Mo2Mn3Ge3 (space group #193) by r2SCAN => slope of wavenumber versus pressure for the highest mode at the Brillouin zone centre 4.60 cm⁻¹ per GPa, Grüneisen parameter γ of the highest Γ-point mode 2.14, pressure-induced shift rate of the highest-frequency Raman peak 3.56 cm⁻¹ per GPa, lowest mode Grüneisen parameter among Γ-point phonons above 50 cm⁻¹ 0.48, B (hydrostatic compression) 145 GPa, highest Γ-point phonon frequency without LO–TO splitting 312 cm-1